DFT results

orthorhombic GaPdBa (Pnma)
functional: r²SCAN
redness minus yellowness (a* − b*): -5.4